DFT results

With r2SCAN, we obtain for LuCuSn (space group #216) a K_0 of 89 GPa.